| formula | symmetry | theory | remark | energy liberated by reaction with solid Al [eV per Al atom] |
|---|---|---|---|---|
| InLaO | P4/nmm, no. 129 | DFT (r2SCAN) | the crystal is unstable | 1.45 |